According to r²SCAN, platinum cadmium antimonide (Pt₅CdSb) (P4/mmm) has an avg. Im ε_inter for λ from 800 to 2500 nm of 47. At the r²SCAN level, titanium niobium carbide (TiNb₂C₂) (C2/c) shows an avg. Im ε_inter for λ from 800 to 2500 nm of 30. According to r²SCAN, the Ti-Ru-Sn compound Ti₃Ru₄Sn (Pmmm) has an avg. Im ε_inter for λ from 800 to 2500 nm of 19. According to r²SCAN, the La-Ga-Sn compound La₆GaSn (P4/mmm) has an avg. Im ε_inter for λ from 800 to 2500 nm of 44. At the r²SCAN level, vanadium platinum nitride (V₂PtN) (P6₃/mmc) shows an avg. Im ε_inter for λ from 800 to 2500 nm of 51. At the r²SCAN level, the Eu-Yb-Sn compound EuYbSn (P6₃/mmc) shows an avg. Im ε_inter for λ from 800 to 2500 nm of 20. According to r²SCAN, ZrNbGe₂Sb₂ (P4mm) has an avg. Im ε_inter for λ from 800 to 2500 nm of 17. According to r²SCAN, scandium vanadium boride (Sc₂VB₆) (P6/mmm) has an avg. Im ε_inter for λ from 800 to 2500 nm of 18. According to r²SCAN, zirconium iridium carbide (Zr₆IrC₄) (Cmcm) has an avg. Im ε_inter for λ from 800 to 2500 nm of 40. At the r²SCAN level, zirconium silver boride (ZrAgB) (Cmcm) shows an avg. Im ε_inter for λ from 800 to 2500 nm of 24. At the r²SCAN level, Pd6Bi2Te (Immm) shows an avg. Im ε_inter for λ from 800 to 2500 nm of 35. At the r²SCAN+rVV10 level, calcium chromium carbide (CaCrC) (P4/nmm) shows an avg. Im ε_inter for λ from 800 to 2500 nm of 25. According to r²SCAN, the Sc-Co-Ga compound Sc₂CoGa₈ (P4/mmm) has an avg. Im ε_inter for λ from 800 to 2500 nm of 36. According to r²SCAN, the Ca-Ir-Pd-Sn compound Ca₂IrPdSn₄ (Amm2) has an avg. Im ε_inter for λ from 800 to 2500 nm of 25. At the r²SCAN level, hafnium titanium tantalum boride (HfTiTa₂B₄) (Pmm2) shows an avg. Im ε_inter for λ from 800 to 2500 nm of 24. According to r²SCAN, palladium telluride (Pd₆Te) (R3̄m) has an avg. Im ε_inter for λ from 800 to 2500 nm of 38. At the r²SCAN+rVV10 level, Y₈P₃Te₃Se (R3̄m) shows an avg. Im ε_inter for λ from 800 to 2500 nm of 17. According to r²SCAN, V5Cr4Ir (P4/mmm) has an avg. Im ε_inter for λ from 800 to 2500 nm of 36. At the r²SCAN level, chromium palladium platinum phosphide (CrPd₄PtP) (P4/mmm) shows an avg. Im ε_inter for λ from 800 to 2500 nm of 35. At the r²SCAN level, Ba2RhIrGa6 (C2/m) shows an avg. Im ε_inter for λ from 800 to 2500 nm of 23. At the r²SCAN level, the Sc-In-Al compound ScInAl (P6̄m2) shows an avg. Im ε_inter for λ from 800 to 2500 nm of 33. According to r²SCAN, the Sc-Cu-Ga compound Sc₄CuGa₃ (R3̄m) has an avg. Im ε_inter for λ from 800 to 2500 nm of 17. According to r²SCAN, η2-CuAl has an avg. Im ε_inter for λ from 800 to 2500 nm of 20. According to r²SCAN+U, CuPdRh2O6 (Cmmm) has an avg. Im ε_inter for λ from 800 to 2500 nm of 11.